Calculated properties

Crystal; Space group; Theory; Result
triclinic C14H20ClIrN2S; P-1, triclinic; r²SCAN+rVV10; "field gradient Vzz (S) 18.9 ×10²¹ V/m²; field gradient's asymmetry (S) 0.15; quadrupole coupling size (S) 31.6 MHz; highest NQR line (S) 15.9 MHz; field gradient Vzz (Cl) 12.4 ×10²¹ V/m²; field gradient's asymmetry (Cl) 0.13"
hexagonal Sc3PtIn3Sn2; P-62m, hexagonal; r2SCAN; "field gradient Vzz (Sc) -0.71 ×10²¹ V/m²; field gradient's asymmetry (Sc) 0.49; quadrupole coupling size (Sc) 3.77 MHz; highest NQR line (Sc) 0.787 MHz; field gradient Vzz (In) -10.4 ×10²¹ V/m²; field gradient's asymmetry (In) 0.02"
Mg6Ga8Al; R-3; r2SCAN; "field gradient Vzz (Mg) 0.70 ×10²¹ V/m²; field gradient's asymmetry (Mg) 0.46; quadrupole coupling size (Mg) 3.37 MHz; highest NQR line (Mg) 0.973 MHz; field gradient Vzz (Al) 1.42 ×10²¹ V/m²; field gradient's asymmetry (Al) 0.00"
monoclinic Na6CdGe2; C2/m, monoclinic; r2SCAN; "field gradient Vzz (Cd) -24.2 ×10²¹ V/m²; field gradient's asymmetry (Cd) 0.09; field gradient Vzz (Ge) -4.09 ×10²¹ V/m²; field gradient's asymmetry (Ge) 0.11; quadrupole coupling size (Ge) 19.4 MHz; highest NQR line (Ge) 3.22 MHz"
Ag3NiSb3S8; R-3m; r2SCAN; "field gradient Vzz (Sb) 5.35 ×10²¹ V/m²; field gradient's asymmetry (Sb) 0.51; quadrupole coupling size (Sb) 70.2 MHz; highest NQR line (Sb) 20.1 MHz"
monoclinic Na3AcBi2Te6; C2/m, monoclinic; r²SCAN+rVV10; "field gradient Vzz (Bi) -1.84 ×10²¹ V/m²; field gradient's asymmetry (Bi) 0.54; quadrupole coupling size (Bi) 18.8 MHz; highest NQR line (Bi) 3.06 MHz; field gradient Vzz (Ac) 4.14 ×10²¹ V/m²; field gradient's asymmetry (Ac) 0.27"
monoclinic HgInGaCl4; C2/m, monoclinic; r²SCAN+rVV10; "field gradient Vzz (In) -4.01 ×10²¹ V/m²; field gradient's asymmetry (In) 0.46; quadrupole coupling size (In) 74.9 MHz; highest NQR line (In) 12.3 MHz; field gradient Vzz (Ga) 2.53 ×10²¹ V/m²; field gradient's asymmetry (Ga) 0.75"
monoclinic CuCrW2O8; C2/c, monoclinic; r²SCAN+U; "field gradient Vzz (Cu) -1.00 ×10²¹ V/m²; field gradient's asymmetry (Cu) 0.12; quadrupole coupling size (Cu) 5.34 MHz; highest NQR line (Cu) 2.68 MHz; field gradient Vzz (Cr) -0.82 ×10²¹ V/m²; field gradient's asymmetry (Cr) 0.37"
triclinic AgPt(PO4)2; P-1, triclinic; r2SCAN; "field gradient Vzz (Ag) -11.6 ×10²¹ V/m²; field gradient's asymmetry (Ag) 0.27; field gradient Vzz (P) -2.41 ×10²¹ V/m²; field gradient's asymmetry (P) 0.32"
Ca5V3O13; P63/m; r2SCAN; "field gradient Vzz (V) -2.61 ×10²¹ V/m²; field gradient's asymmetry (V) 0.65; quadrupole coupling size (V) 3.28 MHz; highest NQR line (V) 0.672 MHz"
monoclinic K2LiPt2O6; C2/m, monoclinic; r2SCAN; "field gradient Vzz (K) -4.66 ×10²¹ V/m²; field gradient's asymmetry (K) 0.20; quadrupole coupling size (K) 6.79 MHz; highest NQR line (K) 3.42 MHz; field gradient Vzz (Li) 0.07 ×10²¹ V/m²; field gradient's asymmetry (Li) 0.89"
monoclinic Sc8PdAg2; C2/m, monoclinic; r2SCAN; "field gradient Vzz (Pd) -5.11 ×10²¹ V/m²; field gradient's asymmetry (Pd) 0.49; quadrupole coupling size (Pd) 81.5 MHz; highest NQR line (Pd) 23.4 MHz; field gradient Vzz (Ag) -8.45 ×10²¹ V/m²; field gradient's asymmetry (Ag) 0.32"
triclinic LaFeGe2; P-1, triclinic; r2SCAN; "field gradient Vzz (La) -1.81 ×10²¹ V/m²; field gradient's asymmetry (La) 0.70; quadrupole coupling size (La) 9.01 MHz; highest NQR line (La) 1.83 MHz; field gradient Vzz (Fe) 3.76 ×10²¹ V/m²; field gradient's asymmetry (Fe) 0.46"
rhombohedral Cs4NaPa3Se8; R-3m, rhombohedral; r²SCAN+rVV10; "field gradient Vzz (Na) 0.24 ×10²¹ V/m²; field gradient's asymmetry (Na) 0.20; quadrupole coupling size (Na) 0.605 MHz; highest NQR line (Na) 0.304 MHz"
trigonal Ga7Al2; P-31m, trigonal; r2SCAN; "field gradient Vzz (Al) 0.45 ×10²¹ V/m²; field gradient's asymmetry (Al) 0.00; quadrupole coupling size (Al) 1.58 MHz; highest NQR line (Al) 0.475 MHz"
C24H20N2O6; P-1; r²SCAN+rVV10; "field gradient Vzz (N) -7.74 ×10²¹ V/m²; field gradient's asymmetry (N) 0.23; quadrupole coupling size (N) 3.82 MHz; highest NQR line (N) 3.08 MHz"